DFT results

In<sub>5</sub>La<sub>4</sub>Se<sub>13</sub> (Pbam, No. 55) | SevenNet-0 (machine-learned potential) | conventional cell volume: 1224 Å³ | number of atoms in the cell: 44
Ni<sub>5</sub>PdPtMn (Pmmm, No. 47) | GGA-PBEsol | cell volume V (Z = 1): 94.81 Å³
ZnCsBr<sub>3</sub> (Pnma, No. 62) | r²SCAN+rVV10 | unit cell volume (20 atoms): 665.0 Å³ | volume per atom: 33.25 Å³
K3Cu3P2 (R-3m) | r²SCAN+rVV10 | volume of the conventional unit cell (hexagonal axes): 541.9 Å³ | number of formula units Z: 3 | volume per atom: 22.58 Å³
rocksalt ScN | MS2 | unit cell volume (Z = 4): 90.84 Å³
LaPtSb (P-6m2) | PET-MAD-S 1.6 (machine-learned potential) | unit-cell volume (Z = 1): 76.58 Å³
In<sub>2</sub>O<sub>2</sub>Te (I4/mmm, No. 139) | r²SCAN | unit-cell volume (10 atoms): 176.6 Å³ | volume per atom: 17.66 Å³
fluorite-type In<sub>2</sub>Pt | SevenNet-0 (machine-learned potential) | unit cell volume: 272.9 Å³ | number of atoms in the cell: 12
MnFe2PtNi2 (P4mm) | GGA-PBEsol (remark: doubtful) | unit cell volume: 71.63 Å³ | number of atoms in the cell: 6
TiTaO4 (Cmmm) | r²SCAN | cell volume V: 134.9 Å³ | number of formula units Z: 2
HfZrAg4 (Immm) | GGA-PBEsol | unit cell volume: 214.5 Å³ | number of formula units Z: 2 | volume per atom: 17.88 Å³
NiCoLa<sub>2</sub>O<sub>6</sub> (R-3, No. 148) | r²SCAN | cell volume (hexagonal axes): 340.3 Å³ | number of formula units Z: 3
RhGe (Pnma, No. 62) | revPBE | volume of the unit cell: 125.6 Å³ | number of formula units Z: 4
W<sub>2</sub>TiMoS<sub>8</sub> (Pmm2, #25) | r²SCAN+rVV10 | unit-cell volume (12 atoms): 219.8 Å³
Sn<sub>2</sub>Ca<sub>6</sub>NF (Fm-3m, No. 225) | mBEEF | cell volume V: 964.1 Å³ | number of formula units Z: 4
InTlK<sub>2</sub>Sb<sub>2</sub> (Cm, No. 8) | r²SCAN | volume of the conventional unit cell (Z = 2): 447.9 Å³ | volume per atom: 37.33 Å³